First-principles data

compound	space group	functional	result
Ag2InGaTe4	I-4	r2SCAN	unit cell volume 518.1 Å³; number of atoms in the cell 16; volume per atom 32.38 Å³
trigonal Ga4S2SeTe	P3m1, No. 156	SevenNet-l3i5+D3(BJ) (machine-learned potential)	unit cell volume 197.8 Å³; number of formula units Z 1
orthorhombic AgNb5	Cmmm, No. 65	r2SCAN	unit cell volume 213.8 Å³; number of atoms in the cell 12
Hf4OsIrPd2Sn2AsTe	R3m	r2SCAN	unit cell volume (hexagonal axes, Z = 3) 738.4 Å³; volume per atom 20.51 Å³
HoNiSi	Pnma	PBE	unit cell volume (12 atoms) 201.6 Å³; volume per atom 16.80 Å³
orthorhombic Cu2Ni6Zn	Fmmm, No. 69	r2SCAN	unit cell volume (36 atoms) 393.9 Å³
rhombohedral NaS2Sc	R-3m, No. 166	PET-OMAD-S (machine-learned potential)	unit cell volume (hexagonal axes, Z = 3) 235.9 Å³
cubic BiK3	-	r2SCAN+rVV10	unit cell volume 620.2 Å³; number of formula units Z 4; volume per atom 38.76 Å³
tetragonal AsTl	P4/nmm, No. 129	rVV10	unit cell volume 106.2 Å³; number of formula units Z 2
hexagonal Fe3MnTa2	P63/mmc, No. 194	r2SCAN	unit cell volume 162.1 Å³; number of atoms in the cell 12
rhombohedral Ca4MgTe5	R-3m, No. 166	HSE06	unit cell volume (hexagonal axes) 934.2 Å³; number of atoms in the cell 30
rhombohedral Ru3Si4W	R3, No. 146	HISS	unit cell volume (hexagonal axes) 312.6 Å³; number of formula units Z 3; volume per atom 13.02 Å³
beta-Ca2O4Si	-	r2SCAN	unit cell volume 343.3 Å³; number of formula units Z 4; volume per atom 12.26 Å³
V5Te2	I4/mmm	r2SCAN+D3(BJ)	unit cell volume (Z = 2) 239.9 Å³
hexagonal CScSeY	P63mc, No. 186	LDA	unit cell volume (Z = 2) 137.7 Å³
rhombohedral Co3FeGe2Ti	R3m, No. 160	r2SCAN	unit cell volume (hexagonal axes, Z = 3) 269.0 Å³; volume per atom 12.81 Å³
TiW2Os	F-43m	r2SCAN	unit cell volume (Z = 4) 244.3 Å³
orthorhombic CoFePtRh	Pmmm, No. 47	LDA	unit cell volume (4 atoms) 49.36 Å³; volume per atom 12.34 Å³
trigonal Br2ClNa3	P-3m1, No. 164	SevenNet-l3i5 (machine-learned potential)	unit cell volume 156.0 Å³; number of formula units Z 1
monoclinic Cu2InO4Sc	P2/m, No. 10	LDA	unit cell volume 101.7 Å³; number of formula units Z 1
orthorhombic AgCuNiSn	Pmn21, No. 31	MACE-MPA-0 (machine-learned potential)	unit cell volume 123.1 Å³; number of formula units Z 2
tetragonal BaCa4Cd	P4/mmm, No. 123	AM05	unit cell volume (Z = 1) 224.0 Å³; volume per atom 37.33 Å³
monoclinic Al8As3PSb4	C2, No. 5	PBEsol	unit cell volume 817.5 Å³; number of atoms in the cell 32; volume per atom 25.55 Å³
rhombohedral C2Cr2Nb	R-3m, No. 166	SevenNet-l3i5 (machine-learned potential)	unit cell volume (hexagonal axes) 158.5 Å³; number of formula units Z 3